DFT results

At the r²SCAN+rVV10 level, PdSiS in Pca21, No. 29 shows an atomic volume of 16.3 Å³ per atom.